First-principles data

Ni2ScSbO6 [R3]; r2SCAN; incompressibility: 192 GPa
V2O5 [Pnma]; r2SCAN+rVV10; incompressibility: 26 GPa [lab value: V2O5 (Pmmn): bulk modulus 50 GPa]
Zr4AuGeC2 [P-6m2]; r2SCAN; incompressibility: 153 GPa
rock-salt EuSe; PBEsol; incompressibility: 51 GPa [lab value: bulk modulus 52 GPa (cubic)]
C15 Laves phase BaPd2 [Fd-3m]; r2SCAN; incompressibility: 82 GPa
V2RuPt [Cmmm]; r2SCAN; incompressibility: 244 GPa
Y2CuZnAs2O2 [P-4m2]; r2SCAN; incompressibility: 86 GPa
GaCr3VTe8 [R3m]; r2SCAN+rVV10; incompressibility: 45 GPa